In2 Ir2 Mg3 in R-3m by DFT-r2SCAN -> shear modulus 27.9 GPa, Young's modulus 76.7 GPa, Poisson ratio 0.37, density 8.71 g/cm³, hydrostatic bulk modulus 96.9 GPa, universal anisotropy index 1.6
Hg2 Se1 Te1 in R3m by r2SCAN+rVV10 -> shear modulus 12.1 GPa, Young's modulus 33.5 GPa, Poisson ratio 0.38, density 7.92 g/cm³, hydrostatic bulk modulus 47.1 GPa, universal anisotropy index 1.9
Ga1 In4 in P-1 by DFT-r2SCAN -> shear modulus 6.0 GPa, Young's modulus 17.3 GPa, Poisson ratio 0.43, density 7.09 g/cm³, hydrostatic bulk modulus 40.0 GPa, universal anisotropy index 2.8
Al1 B2 Mo2 in P4/mbm by DFT-r2SCAN -> shear modulus 166 GPa, Young's modulus 415 GPa, Poisson ratio 0.25, density 7.38 g/cm³, hydrostatic bulk modulus 277 GPa, universal anisotropy index 0.19
magnesiotaaffeite-2N'2S (Mg3BeAl8O16) by DFT-r2SCAN -> shear modulus 119 GPa, Young's modulus 300 GPa, Poisson ratio 0.26, density 3.59 g/cm³, hydrostatic bulk modulus 204 GPa, universal anisotropy index 0.13; vs observed: density = 3.61 g/cm³ (taaffeite, single crystal)
MgZrP2 in R-3m by DFT-r2SCAN -> shear modulus 54.3 GPa, Young's modulus 137 GPa, Poisson ratio 0.26, density 3.87 g/cm³, hydrostatic bulk modulus 93.8 GPa, universal anisotropy index 0.22
Ba1 Hg1 S2 in I4/mcm by DFT-PBEsol -> shear modulus 28 GPa, Young's modulus 72 GPa
Pt2 Th1 in I4/mmm by DFT-r2SCAN -> shear modulus 66.5 GPa, Young's modulus 175 GPa, Poisson ratio 0.32, density 16.4 g/cm³, hydrostatic bulk modulus 159 GPa, universal anisotropy index 0.03
B6 Pr2 Re3 in C2/c by DFT-r2SCAN -> shear modulus 126 GPa, Young's modulus 319 GPa, Poisson ratio 0.26, density 10.9 g/cm³, hydrostatic bulk modulus 222 GPa, universal anisotropy index 0.12
MnZr2S4 in C2/m by DFT-r2SCAN -> shear modulus 44.2 GPa, Young's modulus 110 GPa, Poisson ratio 0.25, density 4.41 g/cm³, hydrostatic bulk modulus 71.7 GPa, universal anisotropy index 0.33
Ni1 P3 W2 in C2/m by DFT-r2SCAN -> shear modulus 112 GPa, Young's modulus 287 GPa, Poisson ratio 0.28, density 10.3 g/cm³, hydrostatic bulk modulus 213 GPa, universal anisotropy index 0.58
Gd1 Ir3 O6 in C2/m by DFT-r2SCAN -> shear modulus 77 GPa, Young's modulus 197 GPa
Ti1 V1 in Pm by DFT-r2SCAN -> shear modulus 44.7 GPa, Young's modulus 118 GPa, Poisson ratio 0.32, density 5.15 g/cm³, hydrostatic bulk modulus 110 GPa, universal anisotropy index 0.10
Au2 Mn1 Pd1 in I-4m2 by DFT-r2SCAN -> shear modulus 48.0 GPa, Young's modulus 130 GPa, Poisson ratio 0.35, density 14.3 g/cm³, hydrostatic bulk modulus 149 GPa, universal anisotropy index 1.0
Mn1 Pt2 Sn4 in R-3m by DFT-r2SCAN -> shear modulus 42.7 GPa, Young's modulus 111 GPa, Poisson ratio 0.30, density 10.1 g/cm³, hydrostatic bulk modulus 94.3 GPa, universal anisotropy index 0.15
Al1 Ga1 Sc2 in P4/mmm by DFT-r2SCAN -> shear modulus 41.7 GPa, Young's modulus 107 GPa, Poisson ratio 0.28, density 4.10 g/cm³, hydrostatic bulk modulus 82.0 GPa, universal anisotropy index 5.9